First-principles data

orthorhombic intermetallic NbRh₄Ga₃ in Pmma was studied in r²SCAN, where its V_zz at the Nb nucleus equals 0.59 ×10²¹ V/m², its electric field gradient asymmetry η at the niobium nucleus equals 0.45, its magnitude of e²qQ/h at the Nb site equals 4.56 MHz and its highest ν_NQR(Nb) equals 0.747 MHz.

cubic Bi₂ZnS₄ (bismuth zinc sulfide) in Fd3̄m was studied in r2SCAN+rVV10, where its V_zz at the Bi nucleus equals -3.72 ×10²¹ V/m², its electric field gradient asymmetry η at the bismuth nucleus equals 0.00, its magnitude of e²qQ/h at the Bi site equals 38.0 MHz, its highest ν_NQR(Bi) equals 6.33 MHz, its V_zz at the Zn nucleus equals 0.00 ×10²¹ V/m² and its V_zz at the S nucleus equals 5.85 ×10²¹ V/m².

Within r2SCAN+U, tetragonal Rb₂CrCl₂F₄ in I4/mmm is found to have a V_zz at the Rb nucleus of 4.40 ×10²¹ V/m², an electric field gradient asymmetry η at the rubidium nucleus of 0.00, a magnitude of e²qQ/h at the Rb site of 14.2 MHz, a highest ν_NQR(Rb) of 7.10 MHz, a V_zz at the Cr nucleus of -6.32 ×10²¹ V/m² and an electric field gradient asymmetry η at the chromium nucleus of 0.00.

Within r2SCAN+U+rVV10, monoclinic NaV₂Br₆ (sodium vanadium bromide) in C2/m is found to have a V_zz at the Na nucleus of -0.19 ×10²¹ V/m², an electric field gradient asymmetry η at the sodium nucleus of 0.03, a magnitude of e²qQ/h at the Na site of 0.472 MHz, a highest ν_NQR(Na) of 0.236 MHz, a V_zz at the V nucleus of 3.22 ×10²¹ V/m² and an electric field gradient asymmetry η at the vanadium nucleus of 0.82.

Within r²SCAN, InAlN2 in Pna21 is found to have a V_zz at the In nucleus of 2.87 ×10²¹ V/m², an electric field gradient asymmetry η at the indium nucleus of 0.40, a magnitude of e²qQ/h at the In site of 53.6 MHz, a highest ν_NQR(In) of 8.82 MHz, a V_zz at the Al nucleus of 0.34 ×10²¹ V/m² and an electric field gradient asymmetry η at the aluminum nucleus of 0.51.

orthorhombic intermetallic SrCa₃Ni in Pmn2₁ was studied in r2SCAN+rVV10, where its V_zz at the Sr nucleus equals -2.95 ×10²¹ V/m², its electric field gradient asymmetry η at the strontium nucleus equals 0.24, its magnitude of e²qQ/h at the Sr site equals 21.7 MHz, its highest ν_NQR(Sr) equals 3.61 MHz, its V_zz at the Ni nucleus equals 1.33 ×10²¹ V/m² and its electric field gradient asymmetry η at the nickel nucleus equals 0.48.

rhombohedral MgCu₉Sb₂ (magnesium copper antimonide) in R3̄m was studied in r²SCAN, where its V_zz at the Mg nucleus equals 0.85 ×10²¹ V/m², its electric field gradient asymmetry η at the magnesium nucleus equals 0.00, its magnitude of e²qQ/h at the Mg site equals 4.09 MHz, its highest ν_NQR(Mg) equals 1.23 MHz, its V_zz at the Sb nucleus equals 3.63 ×10²¹ V/m² and its electric field gradient asymmetry η at the antimony nucleus equals 0.00.

Within r²SCAN, Ca2Pt3GaAl4 in P-4m2 is found to have a V_zz at the Ca nucleus of 1.64 ×10²¹ V/m², an electric field gradient asymmetry η at the calcium nucleus of 0.27, a magnitude of e²qQ/h at the Ca site of 1.61 MHz, a highest ν_NQR(Ca) of 0.343 MHz, a V_zz at the Ga nucleus of -4.81 ×10²¹ V/m² and an electric field gradient asymmetry η at the gallium nucleus of 0.00.

Within r²SCAN, orthorhombic intermetallic Mn₂FeSn in Imm2 is found to have a V_zz at the Fe nucleus of -2.28 ×10²¹ V/m², an electric field gradient asymmetry η at the iron nucleus of 0.65, a V_zz at the Sn nucleus of 2.53 ×10²¹ V/m² and an electric field gradient asymmetry η at the tin nucleus of 0.11.

monoclinic LaBSe₃ in P2₁/c was studied in r²SCAN, where its V_zz at the La nucleus equals 7.69 ×10²¹ V/m², its electric field gradient asymmetry η at the lanthanum nucleus equals 0.25, its magnitude of e²qQ/h at the La site equals 38.3 MHz, its highest ν_NQR(La) equals 8.16 MHz, its V_zz at the B nucleus equals -1.96 ×10²¹ V/m² and its electric field gradient asymmetry η at the boron nucleus equals 0.21.

Within r²SCAN, tetragonal intermetallic La₅Ag₂Bi in I4/mcm is found to have a V_zz at the Ag nucleus of -3.62 ×10²¹ V/m², an electric field gradient asymmetry η at the silver nucleus of 0.74, a V_zz at the Bi nucleus of -20.2 ×10²¹ V/m², an electric field gradient asymmetry η at the bismuth nucleus of 0.00, a magnitude of e²qQ/h at the Bi site of 206 MHz and a highest ν_NQR(Bi) of 34.3 MHz.

Within r2SCAN+rVV10, Sr4AsPCl2 in P2/m is found to have a V_zz at the As nucleus of 4.83 ×10²¹ V/m², an electric field gradient asymmetry η at the arsenic nucleus of 0.13, a magnitude of e²qQ/h at the As site of 36.3 MHz, a highest ν_NQR(As) of 18.2 MHz, a V_zz at the P nucleus of 2.03 ×10²¹ V/m² and an electric field gradient asymmetry η at the phosphorus nucleus of 0.13.